Calculated properties

| formula | space group | theory | result |
|---|---|---|---|
| TaCo2B2 | P21/m, #11 | r2SCAN | Ta 5d contribution to N(EF) in states per eV per Ta atom 0.54; Co 3d contribution to N(EF) in states per eV per Co atom 0.61; B 2p contribution to N(EF) in states per eV per B atom 0.18 |
| V3W3Si2 | R32, #155 | r2SCAN | V 3d contribution to N(EF) in states per eV per V atom 0.58; W 5d contribution to N(EF) in states per eV per W atom 0.31; Si 3p contribution to N(EF) in states per eV per Si atom 0.062 |
| Hf2Zr3Rh3 | Immm, #71 | r2SCAN | Hf 5d contribution to N(EF) in states per eV per Hf atom 0.94; Zr 4d contribution to N(EF) in states per eV per Zr atom 0.86; Rh 4d contribution to N(EF) in states per eV per Rh atom 0.65 |
| Y5In2Te2 | Cmce, #64 | r2SCAN+rVV10 | Y 4d contribution to N(EF) in states per eV per Y atom 0.63; In 5s contribution to N(EF) in states per eV per In atom 0.007; In 5p contribution to N(EF) in states per eV per In atom 0.091; Te 5s contribution to N(EF) in states per eV per Te atom 0.006; Te 5p contribution to N(EF) in states per eV per Te atom 0.034 |
| RuBiAs | P21/c, #14 | r2SCAN | Ru 4d contribution to N(EF) in states per eV per Ru atom 0.68; Bi 6s contribution to N(EF) in states per eV per Bi atom 0.013; Bi 6p contribution to N(EF) in states per eV per Bi atom 0.42; As 4s contribution to N(EF) in states per eV per As atom 0.024; As 4p contribution to N(EF) in states per eV per As atom 0.28 |
| Sc4Au5Al | P4/mmm, #123 | r2SCAN | Sc 3d contribution to N(EF) in states per eV per Sc atom 0.82; Au 5d contribution to N(EF) in states per eV per Au atom 0.10; Al 3p contribution to N(EF) in states per eV per Al atom 0.42 |
| YCo2RuGa4 | R-3m, #166 | r2SCAN | Y 4d contribution to N(EF) in states per eV per Y atom 0.62; Co 3d contribution to N(EF) in states per eV per Co atom 0.72; Ru 4d contribution to N(EF) in states per eV per Ru atom 0.48; Ga 4s contribution to N(EF) in states per eV per Ga atom 0.012; Ga 4p contribution to N(EF) in states per eV per Ga atom 0.15 |
| LaYCuAg | F-43m, #216 | r2SCAN | La 5d contribution to N(EF) in states per eV per La atom 0.87; La 4f contribution to N(EF) in states per eV per La atom 0.11; Y 4d contribution to N(EF) in states per eV per Y atom 0.84; Cu 3d contribution to N(EF) in states per eV per Cu atom 0.096; Ag 4d contribution to N(EF) in states per eV per Ag atom 0.064 |
| Sb3SeS3 | P-1, #2 | r2SCAN+rVV10 | Sb 5s contribution to N(EF) in states per eV per Sb atom 0.021; Sb 5p contribution to N(EF) in states per eV per Sb atom 0.18; Se 4p contribution to N(EF) in states per eV per Se atom 0.14; S 3p contribution to N(EF) in states per eV per S atom 0.088 |
| PdPt2Zn | P4/mmm | r2SCAN | Pd 4d contribution to N(EF) in states per eV per Pd atom 0.94; Pt 5d contribution to N(EF) in states per eV per Pt atom 0.62; Zn 3d contribution to N(EF) in states per eV per Zn atom 0.013 |
| V6MnIn | Pm-3, #200 | r2SCAN | V 3d contribution to N(EF) in states per eV per V atom 0.63; Mn 3d contribution to N(EF) in states per eV per Mn atom 0.58; In 5s contribution to N(EF) in states per eV per In atom 0.010; In 5p contribution to N(EF) in states per eV per In atom 0.082 |
| Pd6Pt2Au3 | P-1, #2 | r2SCAN | Pd 4d contribution to N(EF) in states per eV per Pd atom 1.09; Pt 5d contribution to N(EF) in states per eV per Pt atom 1.45; Au 5d contribution to N(EF) in states per eV per Au atom 0.25 |
| La3Mg2Pt3 | P63/mcm, #193 | r2SCAN | La 5d contribution to N(EF) in states per eV per La atom 1.04; La 4f contribution to N(EF) in states per eV per La atom 0.11; Pt 5d contribution to N(EF) in states per eV per Pt atom 0.13 |
| Nb2Se3 | P21/m, #11 | r2SCAN | Nb 4d contribution to N(EF) in states per eV per Nb atom 0.77; Se 4p contribution to N(EF) in states per eV per Se atom 0.13 |
| Ca2Rh5ZnSi2 | P4/mbm, #127 | r2SCAN | Ca 3d contribution to N(EF) in states per eV per Ca atom 0.15; Rh 4d contribution to N(EF) in states per eV per Rh atom 0.42; Zn 3d contribution to N(EF) in states per eV per Zn atom 0.009; Si 3p contribution to N(EF) in states per eV per Si atom 0.26 |
| La4SiTe2Se | P2/m, #10 | r2SCAN+rVV10 | La 5d contribution to N(EF) in states per eV per La atom 0.67; La 4f contribution to N(EF) in states per eV per La atom 0.10; Si 3p contribution to N(EF) in states per eV per Si atom 0.12; Te 5s contribution to N(EF) in states per eV per Te atom 0.002; Te 5p contribution to N(EF) in states per eV per Te atom 0.077; Se 4p contribution to N(EF) in states per eV per Se atom 0.042 |